Calculated properties

According to r2SCAN, hexagonal CuVS$_2$ (P6$_3$/mmc, #194) has a VB1–VB2 splitting in the spin channel of the VBM of 0.00 eV.
At the r2SCAN+rVV10 level, rhombohedral Na$_2$LiPuBr$_6$ (R3, #146) shows a VB1–VB2 splitting in the spin channel of the VBM of 0.20 eV and a magnitude of the VBM offset between spin channels of 1.76 eV.
According to r2SCAN+U, rhombohedral BiFeIn$_2$O$_6$ (R3, #146) has a VB1–VB2 splitting in the spin channel of the VBM of 0.10 eV.
According to r2SCAN+U+rVV10, trigonal WMo$_2$Br$_{12}$ (P$\bar{3}$1m, #162) has a VB1–VB2 splitting in the spin channel of the VBM of 0.01 eV.